Calculated properties

Hf1 Mo4 Sc1 (#216) by DFT-HSE06 => volume of the conventional unit cell (24 atoms) 427.6 Å³
ordered W$_{0.6}$Mo$_{0.4}$Ge$_{0.4}$Si$_{1.6}$ (#12) by PET-OMAD-S (machine-learned potential) => volume of the conventional unit cell 409.3 Å³, number of atoms in the cell 30
RuNi3Ge2Si2 (Pm) by PET-OMat-S (machine-learned potential) => volume of the conventional unit cell (8 atoms) 106.1 Å³
Pt (Fm-3m) by DFT-PBE => volume of the conventional unit cell (4 atoms) 62.21 Å³
Cd1 Se1 Sn1 Te1 (#156) by DFT (LDA) => volume of the conventional unit cell 126.6 Å³, number of atoms in the cell 4, volume per atom 31.64 Å³
ordered Mg$_{0.5}$Zn$_{0.5}$Al$_2$As$_2$Te (#26) by DFT-r2SCAN => volume of the conventional unit cell (24 atoms) 609.4 Å³
Fe1 Na1 O6 Sb2 (#146) by DFT-HSE06 (remark: not the ground state) => volume of the conventional unit cell (hexagonal axes) 427.5 Å³, number of atoms in the cell 30
SnGe (R3m) by DFT-PBEsol => volume of the conventional unit cell (hexagonal axes) 860.9 Å³, number of formula units Z 15, volume per atom 28.70 Å³
La3ScS (Pm-3m) by M06-SX => volume of the conventional unit cell 176.5 Å³, number of formula units Z 1
Al2 In1 Rh1 (#119) by HISS => volume of the conventional unit cell 126.4 Å³, number of atoms in the cell 8
Mn1 Si1 Ta1 (#189) by DFT-r2SCAN => volume of the conventional unit cell 126.4 Å³, number of formula units Z 3
Ag1 Cu1 Hg1 Sn1 Te4 (#82) by DFT-PBEsol => volume of the conventional unit cell (Z = 2) 496.2 Å³
Au3 Pd4 Sn2 (#164) by SCAN => volume of the conventional unit cell (9 atoms) 178.0 Å³
Co3 W1 (#166) by SevenNet-l3i5 (machine-learned potential) => volume of the conventional unit cell (hexagonal axes) 417.6 Å³, number of formula units Z 9
CaGaAlSe2TeS (P1) by DFT-PBEsol => volume of the conventional unit cell (Z = 3) 551.3 Å³
Cu1 Mo1 Ti2 (#123) by DFT-r2SCAN => volume of the conventional unit cell 60.28 Å³, number of formula units Z 1, volume per atom 15.07 Å³